EAM (force field) run on orthorhombic Fe₃CoPt₂Ni₂ in Pmmm finished: unit cell volume = 93.85 Å³, number of atoms in the cell = 8, volume per atom = 11.73 Å³